{"compound": "cubic Gd3Cu3Sb4", "space_group": "I-43d, cubic", "system": "600 K", "method": "DFT-r2SCAN", "percentage ratio of third-order to harmonic forces under classical thermal sampling": 24, "four-phonon percentage of the total scattering rate of heat-carrying phonons": 8, "Wigner coherence term as a percentage of total κL": 17}
{"compound": "tetragonal SrY3Zn4", "space_group": "P4/mmm, tetragonal", "method": "DFT-r2SCAN", "Sr 4d projected DOS at the Fermi level (states/eV per Sr atom)": 0.68, "Y 4d projected DOS at the Fermi level (states/eV per Y atom)": 1.11, "Zn 3d projected DOS at the Fermi level (states/eV per Zn atom)": 0.013}
{"compound": "orthorhombic Mg3YTe4", "space_group": "Cmmm, orthorhombic", "system": "under biaxial strain of +1% in the (001) plane", "method": "PET-MAD-S 1.6 (machine-learned potential)", "V/N [Å^3/atom]": 28.1}
{"compound": "rhombohedral BaMg2Ag2In2", "space_group": "R-3m, rhombohedral", "method": "DFT-r2SCAN", "unsigned quadrupole coupling constant (QCC) of Mg [MHz]": 2.20, "highest ν_NQR(Mg) [MHz]": 0.661, "main component Vzz of the EFG tensor at Ag [×10²¹ V/m²]": 2.87, "asymmetry parameter η of the Ag EFG tensor": 0.00, "main component Vzz of the EFG tensor at In [×10²¹ V/m²]": -5.91, "asymmetry parameter η of the In EFG tensor": 0.00}
{"compound": "P63/mmc Ru(10-10) on F-43m ZnTe(110)", "method": "r2SCAN+rVV10", "closest atomic contact across the interface [Å]": 2.50, "interface dipole potential [eV]": 0.742}
{"compound": "trigonal Ti3CrC2As2", "space_group": "P3m1, trigonal", "method": "DFT-r2SCAN", "remark": "metallic, and in good metals electrons carry most of the heat", "B/G": 1.56, "longitudinal wave speed cL [km s⁻¹]": 7.21, "transverse acoustic velocity [km s⁻¹]": 4.24, "vm [km s⁻¹]": 4.70, "characteristic Debye temperature Θ [K]": 596, "theoretical minimum κL [W m⁻¹ K⁻¹]": 1.6}
{"compound": "zinc thioaluminate (110) [Fd-3m] with a SiGe(110) [F-43m] overlayer", "method": "r2SCAN+rVV10 with HSE06 band edges", "band offset VBM(SiGe) − VBM(ZnAl2S4) [eV]": 1.59, "band offset CBM(SiGe) − CBM(ZnAl2S4) [eV]": -0.82}
{"compound": "trigonal Cd2ZnS2Se", "space_group": "P3m1, trigonal", "system": "at 1.5 gigapascals", "method": "Stillinger-Weber (force field)", "remark": "without LO-TO splitting", "highest-frequency Γ mode without LO–TO splitting [1/cm]": 431}
{"compound": "LiTl2AuTe2", "space_group": "Ibam", "method": "r2SCAN+rVV10", "main component Vzz of the EFG tensor at Li [×10²¹ V/m²]": -0.011, "unsigned quadrupole coupling constant (QCC) of Li [MHz]": 0.011, "highest ν_NQR(Li) [MHz]": 0.006, "main component Vzz of the EFG tensor at Tl [×10²¹ V/m²]": 4.97, "asymmetry parameter η of the Tl EFG tensor": 0.44}
{"compound": "triclinic BaTi6O13 (001)", "space_group": "P-1, triclinic", "system": "BaO termination above 3 O, from the bulk band edges", "method": "DFT-HSE06", "conduction band minimum below the vacuum level [eV]": 3.17}
{"compound": "tetragonal GeSi4", "space_group": "P41212, tetragonal", "method": "r2SCAN+rVV10", "total magnetic moment per atom [Bohr magnetons per atom]": 0.00}
{"compound": "Y2Pt3AgGe4", "space_group": "P-4m2", "method": "DFT-r2SCAN", "Y 4d projected DOS at the Fermi level (states/eV per Y atom)": 0.61, "Pt 5d projected DOS at the Fermi level (states/eV per Pt atom)": 0.30, "Ag 4d projected DOS at the Fermi level (states/eV per Ag atom)": 0.093, "Ge 4s projected DOS at the Fermi level (states/eV per Ge atom)": 0.097, "Ge 4p projected DOS at the Fermi level (states/eV per Ge atom)": 0.33}
{"compound": "tetragonal VAgAl2", "space_group": "P4/mmm, tetragonal", "method": "DFT-r2SCAN", "unscreened Drude ħω_p [eV]": 3.33, "lowest principal unscreened plasma frequency [eV]": 2.68, "ħω of the lowest plasmon [eV]": 16.51, "solar absorptance at zero transmittance [%]": 45, "daylight transmittance of a 10 nm film [%]": 24, "energy width ΔE of the hyperbolic window [eV]": 0.00}
{"compound": "Y5ScCu4", "space_group": "P4/mmm", "method": "DFT-r2SCAN", "mean density of states in a window of roughly ±0.4 eV centred on EF [states/eV per atom]": 0.887}
{"compound": "Si3GeS6Se2", "space_group": "P1", "method": "DFT-r2SCAN", "remark": "doubtful: it includes the strain energy of another functional's geometry", "formation energy referenced to the Cm phases of Si2S3Se and Ge2S3Se [meV/atom]": 2.866}
{"compound": "rhombohedral SnP3", "space_group": "R-3m, rhombohedral", "method": "r2SCAN + spin-orbit coupling", "remark": "The undoped crystal's own electrons and holes change the coefficient by 10 μV/K or more up to 10²¹ per cm³ at 300 K, up to 10²¹ at 600 K and up to 10²¹ at 900 K, and the second set's often at heavier doping and lower temperature too. Those values hang on the overlap, and on giving electrons and holes the same relaxation time. r2SCAN can close a real gap. HSE06 gives these bands no gap", "ratio of electrical conductivity to relaxation time at 300 K without doping [×10¹⁸ per Ω m s]": 280, "ratio of electrical conductivity to relaxation time at 600 K without doping [×10¹⁸ per Ω m s]": 270, "ratio of electrical conductivity to relaxation time at 900 K without doping [×10¹⁸ per Ω m s]": 270}
{"compound": "Tb6IrBr10", "space_group": "P-1", "method": "r2SCAN+rVV10", "total spin magnetization (SOC included, 4f moments excluded) [μB per formula unit]": 0.87}
{"compound": "trigonal LaPtAlO6", "space_group": "P312, trigonal", "method": "DFT-HSE06", "magnitude of the largest Pt magnetic moment within atomic spheres [μ_B]": 0.59, "magnitude of the largest O magnetic moment within atomic spheres [μ_B]": 0.18}
{"compound": "rhombohedral Ac2MgVO6", "space_group": "R-3, rhombohedral", "method": "r2SCAN+U", "number of 2p electrons per oxygen atom in filled states": 4.9, "occupied O 2p band center relative to the valence band maximum [eV]": -3.41}
{"compound": "tetragonal InGeSbO6", "space_group": "P42nm, tetragonal", "method": "r2SCAN shifted to the HSE06 gap", "refractive index in the long-wavelength limit": 1.96, "ε∞": 3.83, "n at 589 nm": 2.00, "optical birefringence (λ → ∞)": 0.074, "birefringence at a wavelength of 589 nm": 0.068, "absorption threshold for vertical transitions at α = 1 μm⁻¹ [eV]": 3.44}
{"compound": "orthorhombic Sr3Ag4Sb4", "space_group": "Immm, orthorhombic", "system": "121Sb Mössbauer parameters", "method": "r2SCAN+rVV10", "average isomer shift relative to InSb [mm/s]": 0.88}
{"compound": "trigonal PtPdTe3S", "space_group": "P3m1, trigonal", "system": "ultrathin sheet, 2L", "method": "HISS+SOC", "calculated energy gap [eV]": 0.00}
{"compound": "tetragonal RbLiHgSe2", "space_group": "I-4m2, tetragonal", "method": "DFT (LDA)", "remark": "without LO-TO splitting", "highest-frequency Γ mode without LO–TO splitting [1/cm]": 314}
{"compound": "LaBiO4", "space_group": "P21", "method": "DFT-HSE06", "calculated minimum direct band gap [eV]": 2.29}
{"compound": "trigonal RbCrSnCl6", "space_group": "P312, trigonal", "method": "r2SCAN+U+rVV10", "energy above the convex hull [meV/atom]": 72, "ρ [g/cm^3]": 2.82, "formation enthalpy with spin-orbit coupling [eV/atom]": -1.475}
{"compound": "La3Zn3SbSi2O14", "space_group": "P321", "method": "DFT-r2SCAN", "number of 2p electrons per oxygen atom in filled states": 5.1, "occupied O 2p band center relative to the valence band maximum [eV]": -2.43}
{"compound": "tetragonal Li4Mg2HgGa", "space_group": "P-4m2, tetragonal", "method": "DFT-r2SCAN", "V/N [Å^3/atom]": 17.7}
{"compound": "orthorhombic W2Ir2PtB5", "space_group": "Imm2, orthorhombic", "method": "DFT-r2SCAN", "shortest B–B bond length [Å]": 1.77, "shortest Ir–B distance [Å]": 2.18, "shortest W–B distance [Å]": 2.19, "shortest Pt–B distance [Å]": 2.23}
{"compound": "amorphous Ta76Ti24", "method": "DFT-r2SCAN", "remark": "a learned potential made the glass; some cells are partly ordered; not converged", "thermopower at 300 K [μV K⁻¹]": 3.6}
{"compound": "orthorhombic K4AuBr3", "space_group": "Cmmm, orthorhombic", "method": "r2SCAN+rVV10", "hole effective mass along [001] [m_e]": 0.97, "hole effective mass along [010] [m_e]": 11, "hole effective mass along the a axis [m_e]": 22}
{"compound": "tetragonal Hf3MnIr2", "space_group": "P4/mmm, tetragonal", "method": "PBEsol+SOC", "mean density of states in a window of roughly ±0.2 eV centred on EF [states/eV per atom]": 0.458}
{"compound": "6R-CaGe2", "method": "r2SCAN + spin-orbit coupling", "remark": "The undoped crystal's own electrons and holes change the coefficient by 10 μV/K or more up to 10²⁰ per cm³ at 300 K, up to 10²⁰ at 600 K and up to 10²⁰ at 900 K, and the second set's often at heavier doping and lower temperature too. Those values, of which some even have their sign reversed, hang on the overlap, and on giving electrons and holes the same relaxation time. r2SCAN can close a real gap. HSE06 gives these bands no gap", "ratio of electrical conductivity to relaxation time at 300 K without doping [×10¹⁸ per Ω m s]": 44, "ratio of electrical conductivity to relaxation time at 600 K without doping [×10¹⁸ per Ω m s]": 46, "ratio of electrical conductivity to relaxation time at 900 K without doping [×10¹⁸ per Ω m s]": 49}